Computed values

r2SCAN+rVV10 predicts that trigonal Mo2S3Se3Ti (P3m1) has a unit cell volume (9 atoms) of 175.8 Å³.

PBE gives rhombohedral Al4Mg (R-3m) a unit cell volume (hexagonal axes, 15 atoms) of 264.2 Å³.

PET-OMat-S (machine-learned potential) gives rhombohedral AgAlS2 (R-3m) a unit cell volume (hexagonal axes) of 241.3 Å³ and a number of atoms in the cell of 12.

r2SCAN predicts that B1 LuN has a unit cell volume of 107.4 Å³ and a number of formula units Z of 4.